First-principles data

Ba3Pd4Sn2 (space group C2/m, monoclinic); r2SCAN; resistivity–mean free path product along the worst axis: 59.2 ×10⁻¹⁶ Ω m²
La2MnRh2 (space group Immm, orthorhombic); r2SCAN; resistivity–mean free path product along the worst axis: 24.4 ×10⁻¹⁶ Ω m²
NiIr2Sn4 (space group R-3m); r2SCAN; resistivity–mean free path product along the worst axis: 53.2 ×10⁻¹⁶ Ω m²
RuSc3 (space group Immm, orthorhombic); r2SCAN; resistivity–mean free path product along the worst axis: 21.7 ×10⁻¹⁶ Ω m²
CaLa2Mg9 (space group R-3m, rhombohedral); r2SCAN; resistivity–mean free path product along the worst axis: 22.0 ×10⁻¹⁶ Ω m²
S2SeZr2 (space group C2/c, monoclinic); r2SCAN; resistivity–mean free path product along the worst axis: 29.3 ×10⁻¹⁶ Ω m²
La5S2Se5 (space group C2/m, monoclinic); r2SCAN+rVV10; resistivity–mean free path product along the worst axis: 234 ×10⁻¹⁶ Ω m²
Al6Co5Ru (space group Cmmm, orthorhombic); r2SCAN; resistivity–mean free path product along the worst axis: 26.0 ×10⁻¹⁶ Ω m²
La2Ir4CuSn3 (space group P-4m2); r2SCAN; resistivity–mean free path product along the worst axis: 34.4 ×10⁻¹⁶ Ω m²
CrMoV6 (space group Cmmm, orthorhombic); r2SCAN; resistivity–mean free path product along the worst axis: 13.8 ×10⁻¹⁶ Ω m²
Co6ErGe6 (space group P6/mmm, hexagonal); r2SCAN; resistivity–mean free path product along the worst axis: 55.8 ×10⁻¹⁶ Ω m²
Y2Zn3 (space group Immm, orthorhombic); r2SCAN; resistivity–mean free path product along the worst axis: 23.9 ×10⁻¹⁶ Ω m²
AcLaSn6 (space group P4/mmm, tetragonal); r2SCAN; resistivity–mean free path product along the worst axis: 11.3 ×10⁻¹⁶ Ω m²
SrCaPd (space group Pnma); r2SCAN; resistivity–mean free path product along the worst axis: 36.4 ×10⁻¹⁶ Ω m²
Y3CoAu (space group C2/m); r2SCAN; resistivity–mean free path product along the worst axis: 30.4 ×10⁻¹⁶ Ω m²
CrNiPt2 (space group I4/mmm); r2SCAN; resistivity–mean free path product along the worst axis: 10.9 ×10⁻¹⁶ Ω m²
Mo2TaW (space group P4/mmm, tetragonal); r2SCAN; resistivity–mean free path product along the worst axis: 8.63 ×10⁻¹⁶ Ω m²
ordered Mg3In0.5Ga1.5 (space group P21/m, monoclinic); r2SCAN; resistivity–mean free path product along the worst axis: 15.1 ×10⁻¹⁶ Ω m²
GaSn3Sr (space group C2/m, monoclinic); r2SCAN; resistivity–mean free path product along the worst axis: 55.6 ×10⁻¹⁶ Ω m²
CoNbPdRh (space group Pmmm, orthorhombic); r2SCAN; resistivity–mean free path product along the worst axis: 39.7 ×10⁻¹⁶ Ω m²
VPt2Zn (space group P4/mmm); r2SCAN; resistivity–mean free path product along the worst axis: 16.9 ×10⁻¹⁶ Ω m²
BaPd2Si4 (space group I4/mmm, tetragonal); r2SCAN; resistivity–mean free path product along the worst axis: 19.1 ×10⁻¹⁶ Ω m²
HfInZr2 (space group P4/mmm, tetragonal); r2SCAN; resistivity–mean free path product along the worst axis: 14.6 ×10⁻¹⁶ Ω m²
NiZn16Zr2 (space group R3m, rhombohedral); r2SCAN; resistivity–mean free path product along the worst axis: 21.0 ×10⁻¹⁶ Ω m²
Fe2Pt8Ag (space group C2/m); r2SCAN; resistivity–mean free path product along the worst axis: 18.1 ×10⁻¹⁶ Ω m²; spin polarization P of the electric current: 33 %
O6RhSr2Zr (space group P-1, triclinic); r2SCAN; resistivity–mean free path product along the worst axis: 33.6 ×10⁻¹⁶ Ω m²; spin polarization P of the electric current: -100 %
Ba6I3PS2 (space group C2/m, monoclinic); r2SCAN+rVV10; resistivity–mean free path product along the worst axis: 40.7 ×10⁻¹⁶ Ω m²
NSi3Ta5 (space group P63/mcm, hexagonal); r2SCAN; resistivity–mean free path product along the worst axis: 24.6 ×10⁻¹⁶ Ω m²
Ag2AlSr6 (space group Fmmm, orthorhombic); r2SCAN; resistivity–mean free path product along the worst axis: 48.3 ×10⁻¹⁶ Ω m²
Au12Cu5Sr2 (space group R-3m, rhombohedral); r2SCAN; resistivity–mean free path product along the worst axis: 20.6 ×10⁻¹⁶ Ω m²
HfIrRh2 (space group P4/mmm, tetragonal); r2SCAN; resistivity–mean free path product along the worst axis: 8.21 ×10⁻¹⁶ Ω m²
Cr8Cu3InS16 (space group R3m, rhombohedral); r2SCAN; resistivity–mean free path product along the worst axis: 134 ×10⁻¹⁶ Ω m²; spin polarization P of the electric current: 96 %